orthorhombic Hf₂GeN₄ [Cmmm]; r²SCAN; density ρ 9.48 g cm⁻³; decomposition energy ΔEd (compound minus competing phases) 15 meV/atom; crystal binding energy relative to isolated atoms 6.40 eV/atom; total DOS at the Fermi energy 0.07 per eV per atom
Sr2HgO2Br2 [C2/m]; r²SCAN; volume per atom 23.6 Å³ per atom
trigonal Ag₂SrTe₂ [P3̄m1]; r²SCAN+rVV10 and r²SCAN; ν of the strongest IR band 122 1/cm; infrared intensity IIR of the strongest IR-active phonon 345 km/mol; IR intensity summed over all modes 574 km/mol; wavenumber of the highest-lying longitudinal polar phonon 162 1/cm
rutile-type RuO₂; LDA; DOS near EF (about ±0.2 eV) 0.614 states/eV per atom
rhombohedral RuAgCa₂O₆ [R3]; r²SCAN; Pugh ratio (K/G) 2.55; P-wave velocity VP 5.53 km s⁻¹; transverse acoustic velocity 2.81 km s⁻¹; mean sound speed 3.14 km s⁻¹; T_Debye 403 K; minimum phonon thermal conductivity 1.1 W m-1 K-1
CdSn4Se4Te [Imm2], on the lattice of CdZn4Se4Te; PBEsol; DOS near EF (about ±0.2 eV) 0.420 states/eV per atom
Sm5Ir2O12 [I41/a], temperature: 300; Boltzmann equation in PET-OMat, on a structure that the potential relaxed and DFT didn't; average phonon thermal conductivity at 300 K from Boltzmann transport with an ML potential 0.89 W m-1 K-1; lattice thermal conductivity along the most conductive direction at 300 K from the Boltzmann transport equation with a machine-learned potential 0.91 W m-1 K-1; phonon thermal conductivity κph in the direction where it is lowest, from the Boltzmann equation with an ML potential at 300 K 0.85 W m-1 K-1; κL anisotropy (max/min) at 300 K from the phonon BTE with an ML potential 1.07; average lattice thermal conductivity without isotope scattering at 300 K from the Boltzmann transport equation with a machine-learned interatomic potential 0.89 W m-1 K-1; average phonon broadening relative to mode frequency at 300 K from the BTE with a machine-learning force field 6.16 %
Ag2BeSnSe4 [I-42m]; r²SCAN+rVV10; average phonon frequency of the Ag atoms 75 1/cm; average phonon frequency of the Be atoms 421 1/cm; average phonon frequency of the Sn atoms 138 1/cm; average phonon frequency of the Se atoms 149 1/cm
cubic GaNaH₄ [F4̄3m]; MACE-MPA-0 (machine-learned potential) (remark: without LO-TO splitting); maximum zone-center phonon frequency (no LO-TO splitting) 1819 1/cm
sillenite-type AlBi₁₂O₂₀; r²SCAN; reflectivity at 450 nm 20 %; reflectivity at 550 nm 18 %; reflectivity at 633 nm 16 %; reflectivity at 650 nm 16 %
monoclinic Ti₂HfO₆ [C2/m]; r²SCAN; E_form -3.42 eV/atom
orthorhombic LiRb₂GeBr₅ [Cmc2₁]; r²SCAN+rVV10; Vzz(Li) 0.111 ×10²¹ V/m²; quadrupole asymmetry parameter for lithium 0.25; abs(CQ) for Li 0.107 MHz; highest zero-field quadrupole resonance frequency of the Li nuclei 0.054 MHz; Vzz(Ge) -5.49 ×10²¹ V/m²; quadrupole asymmetry parameter for germanium 0.24
Y3Ga5SnO14 [P321]; r²SCAN; first-order pressure coefficient of the electronic gap 34.2 meV/GPa; computed dE_g/d ln V -5.02 eV; computed derivative of the smallest direct gap with respect to ln V -4.80 eV; bulk modulus −V(∂P/∂V) 147 GPa
tetragonal IrBa₂N [I4̄2d]; r²SCAN+rVV10; volume per atom 30.0 Å³ per atom
tetragonal ZnAu₂GeSe₄ [I4̄2m]; PET-OMat-S (machine-learned potential) (remark: without LO-TO splitting); maximum zone-center phonon frequency (no LO-TO splitting) 226 1/cm
orthorhombic Au₂Pd₅Sc [Pbam]; r²SCAN; modulus of elasticity in shear 58.1 GPa; Young's modulus E 156 GPa; Poisson ratio (ν) 0.34; density ρ 12.7 g cm⁻³; bulk modulus −V(∂P/∂V) 166 GPa; elastic anisotropy index Aᵁ 0.74